Computed values

Crystal & Space group & Case & Functional & Remark & Result \\
\hline
Sc3CuO & Pm-3m & - & PBEsol & - & rigidity modulus 69 GPa; modulus of elasticity in tension 171 GPa \\
Pt$_{4}$Rh$_{3}$Ru & #12 & - & r²SCAN & - & interband contribution to ε$_{2}$ at 3 eV 12; interband contribution to ε$_{2}$ at 5 eV 4.3 \\
MgBe2N2 & P-3m1 & (10-12) surface, ending in N over Be, from the bulk band edges & HSE06 & - & surface ionisation energy 5.53 eV \\
Fr$_{5}$O$_{6}$Pu & #12 & - & r2SCAN+rVV10 & - & average electron effective mass 17.00 m₀ \\
Fe$_{2}$PbRh$_{8}$Sn$_{3}$Zn$_{2}$ & #139 & - & BEEF-vdW & doubtful: it includes the strain energy of another functional's geometry & formation enthalpy -0.27 eV/atom \\
Al$_{4}$O$_{15}$Sr$_{6}$Y$_{2}$ & #5 & - & r²SCAN & - & computed lowest direct bandgap 4.89 eV \\
CoO$_{6}$Sr$_{2}$Ta & #225 & Ni substitutional on Ta, at the allowed chemical potentials that minimize its formation energy & r2SCAN with HSE06 band edges & further charges may be stable & formation energy with the Fermi level at midgap 1.50 eV \\
TaNi6Cu & P-6m2 & - & r²SCAN & - & interband contribution to ε$_{2}$ at 3 eV 19; interband contribution to ε$_{2}$ at 5 eV 9.6 \\